First-principles data

Crystal; Space group; Case; Theory; Result
α-quartz silicon dioxide; P3221, trigonal; aluminum-hydrogen pair (Al_Si–H_i); HSE06; "pair binding energy (Al_Si^{0} + H_i^{1+} → (Al_Si–H_i)^{1+}, > 0 is attractive) 0.64 eV; pair binding energy (Al_Si^{1-} + H_i^{1+} → (Al_Si–H_i)^{0}, > 0 is attractive) 1.79 eV"
RbBrCl4; P-1, triclinic; -; r2SCAN+rVV10; CBM effective mass 1.50 m_e